Simulation summary

InGaNSb (P3m1, trigonal)
functional: PBEsol
unit cell volume: 85.67 Å³
number of atoms in the cell: 4
volume per atom: 21.42 Å³